First-principles data

| Formula | Symmetry | Case | Method | Volume [Å³/atom] |
|---|---|---|---|---|
| intermetallic Sr2MgPd4In3 | P-4m2 | - | r²SCAN | 23.3 |
| intermetallic Fr3CuAg2Bi2 | P-1 | P-1-ordered, unlike-pair fraction 33% | GGA-PBEsol | 37.5 |
| La6Ni4RuAl3Sn | P-6m2 | - | r²SCAN | 22.7 |
| copper niobium fluoride (CuNbF6) | P-31c | - | r²SCAN | 13.6 |